First-principles data

HSE06 hybrid DFT run on Nb₂Al (I4/mmm) finished: conventional cell volume (6 atoms) = 104.0 Å³, volume per atom = 17.33 Å³
r²SCAN+D4 run on CTe2 (Cmce) finished: unit cell volume (12 atoms) = 415.6 Å³, volume per atom = 34.63 Å³
r²SCAN+rVV10 run on PtTe5 (C2/m) finished: cell volume = 345.2 Å³, number of atoms in the cell = 12, volume per atom = 28.77 Å³
r2SCAN meta-GGA run on ZrRh₂ (C2/m) finished: unit cell volume = 192.5 Å³, number of atoms in the cell = 12, volume per atom = 16.04 Å³
DFT (PBEsol) run on Ca₃BiCl₃ (Pm3̄m) finished: conventional cell volume = 209.1 Å³, number of atoms in the cell = 7
HSE06 hybrid DFT run on ZrAgCu (I4mm) finished: unit cell volume (Z = 2) = 103.5 Å³, volume per atom = 17.25 Å³
DFT (PBEsol) run on ordered Mg₀.₅Hg₀.₅S₀.₇₅Se₀.₂₅ (R3m) finished: volume of the conventional unit cell (hexagonal axes) = 593.7 Å³, number of atoms in the cell = 24
vdW-DF-cx run on matlockite-type BaClF finished: unit cell volume = 136.4 Å³, number of formula units Z = 2
rVV10 run on Ti₆PdCd (Pm3̄) finished: volume of the unit cell = 136.9 Å³, number of formula units Z = 1
rev-vdW-DF2 run on Cl (C2/m) finished: cell volume (8 atoms) = 212.8 Å³, volume per atom = 26.60 Å³
DFT-LDA run on β′-AuZn finished: conventional cell volume (2 atoms) = 29.81 Å³
DFT (PBEsol) run on ordered Zn₀.₅Hg₀.₅S₀.₂₅Se₀.₅Te₀.₂₅ (Amm2) finished: unit cell volume (16 atoms) = 416.4 Å³
r²SCAN+rVV10 run on Ba3Zr2Te2S5 (I4/mmm) finished: volume of the unit cell (Z = 2) = 689.3 Å³, volume per atom = 28.72 Å³
DFT (PBEsol) run on CO2 (Pna21) finished: cell volume (Z = 4) = 90.58 Å³, volume per atom = 7.548 Å³
MACE-MPA-0 (machine-learned potential) run on In₅AlAs₂Sb₄ (P3m1) finished: unit cell volume = 392.8 Å³, number of atoms in the cell = 12
r2SCAN meta-GGA run on SrLa₃LuSi₃O₁₃ (P2₁) finished: cell volume V = 567.4 Å³, number of formula units Z = 2
PBE0 run on Sr₁₆Hf₇TeO₃₂ (P1) finished: unit cell volume (Z = 1) = 860.7 Å³, volume per atom = 15.37 Å³
r²SCAN+D4 run on SiC (P4₂/mnm) finished: volume of the unit cell = 85.36 Å³, number of formula units Z = 4
r²SCAN+rVV10 run on BaMn₂Sb₂ (I4/mmm) finished: unit cell volume (Z = 2) = 275.6 Å³
HSE06 hybrid DFT run on NaAgTlAlS₄ (I4̄) finished: conventional cell volume (Z = 2) = 391.5 Å³, volume per atom = 24.47 Å³
r2SCAN meta-GGA run on RhIr3Ge4 (Pm) finished: cell volume = 124.2 Å³, number of formula units Z = 1
DFT (PBEsol) run on Ca₃Cu₂O₄Cl₂ (I4/mmm) finished: cell volume V (22 atoms) = 308.3 Å³
DFT (PBEsol) run on Sr2Pt8Sb5P7 (P1) finished: cell volume (22 atoms) = 436.8 Å³, volume per atom = 19.85 Å³
r2SCAN meta-GGA run on ScZr₂C₃ (C2/m) finished: volume of the unit cell = 311.5 Å³, number of atoms in the cell = 24